First-principles data

| formula | space group | functional | result |
|---|---|---|---|
| La4GaPS2 | P2/m | DFT (PBEsol) | unit cell volume (8 atoms) 210.8 Å³ |
| Ac₂MgMnS₆ | P2₁/c | DFT (r2SCAN) | unit cell volume 443.8 Å³; number of formula units Z 2 |
| MnCu₈ | I4/mmm | r2SCAN+rVV10 | unit cell volume (Z = 2) 210.2 Å³; volume per atom 11.68 Å³ |
| fcc Ca | Fm-3m | DFT (PBEsol) | unit cell volume 162.5 Å³; number of atoms in the cell 4 |
| AlGa4NP4 | R3m | hybrid DFT (HSE06) | unit cell volume (hexagonal axes, Z = 3) 549.6 Å³; volume per atom 18.32 Å³ |
| Ir₁₁Ni | P6̄m2 | optB88-vdW | unit cell volume (Z = 1) 173.4 Å³; volume per atom 14.45 Å³ |
| Sc3InGa2Al4As10 | C2 | DFT (r2SCAN) | unit cell volume (Z = 2) 998.9 Å³ |
| BO₂N | Pmm2 | DFT (PBE) | unit cell volume 38.09 Å³; number of atoms in the cell 4; volume per atom 9.522 Å³ |
| CaCd₂Se₂S | Cmc2₁ | r2SCAN+rVV10 | unit cell volume 700.6 Å³; number of atoms in the cell 24 |
| Ba₂MgF₆ | P3̄m1 | mBEEF | unit cell volume (Z = 1) 132.2 Å³ |
| La₄CdNiO₄ | Cmmm | hybrid DFT (HSE06) | unit cell volume 437.8 Å³; number of formula units Z 2 |
| Re₂C | P6₃/mmc | r2SCAN, at 300 K with vibrations | unit cell volume 69.48 Å³; number of atoms in the cell 6 |
| InGaO₃ | R3̄c | MACE-MPA-0+D3(BJ) (machine-learned potential) | unit cell volume (hexagonal axes) 329.1 Å³; number of atoms in the cell 30; volume per atom 10.97 Å³ |
| Ca(OH)2 | P-3m1 | DFT (r2SCAN) | unit cell volume 53.80 Å³; number of atoms in the cell 5; volume per atom 10.76 Å³ |
| RbTl2AgBr4 | Cmcm | r2SCAN+rVV10 | unit cell volume (32 atoms) 1115 Å³; volume per atom 34.83 Å³ |
| Na₂TlPO₄ | I4̄2m | DFT (r2SCAN) | unit cell volume 231.5 Å³; number of atoms in the cell 16 |
| Sr₂HgI₄ | R3̄m | rVV10 | unit cell volume (hexagonal axes) 938.2 Å³; number of formula units Z 3 |
| NaBaI3 | P21/c | r2SCAN+rVV10 | unit cell volume (20 atoms) 885.8 Å³ |
| FrLuS₂ | R3̄m | PET-MAD-S 1.6 (machine-learned potential) | unit cell volume (hexagonal axes, Z = 3) 344.8 Å³; volume per atom 28.74 Å³ |
| Y₃ZrAl₈ | P3m1 | DFT (r2SCAN) | unit cell volume 234.1 Å³; number of formula units Z 1 |
| SnPtS4 | P2/c | DFT (PBEsol) | unit cell volume 522.7 Å³; number of atoms in the cell 24 |
| Sr₄CdS₅ | I4/mmm | DFT (r2SCAN) | unit cell volume 524.5 Å³; number of atoms in the cell 20 |
| FeAsSe | P2₁/c | MACE-MPA-0 (machine-learned potential) | unit cell volume 189.1 Å³; number of atoms in the cell 12 |
| Ag₃Rh₃Cu₆Al₄ | Cm | DFT (r2SCAN) | unit cell volume 436.7 Å³; number of atoms in the cell 32 |